Computed values

cubic TaGe in F4̄3m / DFT (LDA) / volume of the conventional unit cell (8 atoms) 188.9 Å³ / volume per atom 23.61 Å³
NbCu2 in P6/mmm / DFT-r2SCAN / volume of the conventional unit cell 40.61 Å³ / number of formula units Z 1 / volume per atom 13.54 Å³
orthorhombic Cs₂MgGe₄ in Cmcm / DFT-r2SCAN / volume of the conventional unit cell 1029 Å³ / number of atoms in the cell 28 / volume per atom 36.75 Å³
rhombohedral ZrTiAs₂ in R3m / DFT-PBEsol / volume of the conventional unit cell (hexagonal axes, 12 atoms) 221.4 Å³ / volume per atom 18.45 Å³